DFT results

Calculations on Rb3TlCu2Nb2O2Te6 (space group P21) with DD-r²SCANH with spin-orbit coupling yield a calculated energy band gap of 2.31 eV.
Calculations on ScAl₃ (space group I4/mmm, tetragonal) with DFT-r2SCAN yield a calculated energy band gap of 0.00 eV.
Calculations on BiMgRuO₆ (space group P3̄1c, trigonal) with DFT-HSE06 yield a calculated energy band gap of 1.81 eV.
Calculations on AgAl (space group Cmcm) with r²SCAN+D3(BJ)-ATM yield a calculated energy band gap of 0.00 eV.
With DFT-HSE06, we obtain for a randomly mixed alloy of La₃Ir₀.₂₅Sb₀.₇₅O₇ (space group Cmcm, orthorhombic) a calculated energy band gap of 1.92 eV.
Calculations on Tl₄USe₄ (space group C2/m, monoclinic) with r²SCAN+rVV10 yield a calculated energy band gap of 0.59 eV.
Calculations on La₃CuSnS₇ (space group P6₃, hexagonal) with DFT-HSE06 yield a calculated energy band gap of 2.87 eV.
With v2-sregTM, we obtain for MgTa₄InC₂ (space group P6̄m2, hexagonal) a calculated energy band gap of 0.00 eV.
Calculations on monticellite (CaMgSiO₄) (space group Pnma, orthorhombic) with GW (G0W0@r²SCAN) yield a calculated energy band gap of 8.02 eV.
Calculations on Si2N2O (space group Cmc21) with M08-HX yield a calculated energy band gap of 8.27 eV.
Calculations on Ga₃B₄N₆As (space group R3m, rhombohedral) with vdW-DF-C09 yield a calculated energy band gap of 0.00 eV.
With HISS, we obtain for the (110) face of ordered Hf₀.₈Zr₀.₂Co (space group P4/mmm, tetragonal) (8.8 Å thin film) a calculated energy band gap of 0.00 eV.